DFT results

| compound | symmetry | case | theory | remark | result |
|---|---|---|---|---|---|
| chalcopyrite MgSiP$_2$ | I$\bar{4}$2d | vanadium at the Mg position, at the chemical potential limit most favorable to the defect | r2SCAN with HSE06 band edges | - | defect formation energy at the valence band maximum (q = +3) 1.22 eV; defect formation energy at the valence band maximum (q = +2) 0.47 eV; defect formation energy at the valence band maximum (q = +1) 0.25 eV; defect formation energy at the valence band maximum (q = 0) 1.35 eV; defect formation energy at the valence band maximum (q = -1) 3.53 eV; defect formation energy at the valence band maximum (q = -2) 6.30 eV |
| cesium magnesium phosphide CsMg$_4$P$_3$ | P4/mmm | - | r2SCAN+rVV10 | - | splitting of the top two valence bands 0.08 eV |
| yttrium iridium oxide Y$_3$IrO$_6$ | R$\bar{3}$ | v$_\text{Y}$ defect | r2SCAN with HSE06 band edges | further charges may be stable | PL FWHM (300 K, electron capture, initial charge -2) 0.49 eV |
| intermetallic Mn$_3$Zn$_5$ | Cmmm | - | DFT-r2SCAN | - | optical absorption per unit volume of a small spherical particle in water between 400 and 700 nm 14 μm²/μm³; optical absorption per unit volume of a small spherical particle in water between 700 and 1350 nm 4.5 μm²/μm³ |